Simulation summary

Task: estimate the r²SCAN result for cubic Pb2Y2O7 (space group Fd-3m, no. 227).
Answer: formation energy per atom -2.32 eV/atom

Task: estimate the r2SCAN+rVV10 result for monoclinic Ba2Sb2O5 (space group P21/c, no. 14).
Answer: formation energy per atom -2.29 eV/atom

Task: estimate the r²SCAN result for LuCu3Se3 (space group R-3).
Answer: formation energy per atom -0.82 eV/atom

Task: estimate the r2SCAN+rVV10 result for Cs2ScAlS4 (space group I-4).
Answer: formation energy per atom -1.68 eV/atom

Task: estimate the r2SCAN+rVV10 result for tetragonal K2AgVS4 (space group I-42m, no. 121).
Answer: formation energy per atom -1.05 eV/atom

Task: estimate the GGA-PBE result for Cs2BaI4 (space group Pbam) (no spin).
Answer: formation energy per atom -1.69 eV/atom

Q: What does r²SCAN give for tetragonal LuCo4B4 (space group P42/nmc, no. 137) (spin-restricted)?
A: The formation energy per atom is -0.43 eV/atom.

Q: What does r²SCAN give for rhombohedral Zr2Co3Ga (space group R-3m, no. 166)?
A: The formation energy per atom is -0.33 eV/atom.